{"formula": "PuNa2CsI6", "sg": "R3, #146", "xc": "r2SCAN+rVV10", "Pu–I nearest-neighbor distance [Å]": 3.11, "Na–I nearest-neighbor distance [Å]": 3.15, "Cs–I nearest-neighbor distance [Å]": 3.68}
{"formula": "NbNi4P2", "sg": "P42/mnm", "xc": "r2SCAN", "Ni–P nearest-neighbor distance [Å]": 2.19, "Nb–P nearest-neighbor distance [Å]": 2.68}
{"formula": "K6FeF12", "sg": "R-3", "xc": "r2SCAN+U", "Fe–F nearest-neighbor distance [Å]": 1.96, "NN F–F separation [Å]": 1.97, "K–F nearest-neighbor distance [Å]": 2.61}
{"formula": "ordered Hf2.5Zr0.5Fe2", "sg": "P4/mmm, #123", "xc": "r2SCAN", "Hf–Fe nearest-neighbor distance [Å]": 2.70, "Hf–Zr nearest-neighbor distance [Å]": 3.16}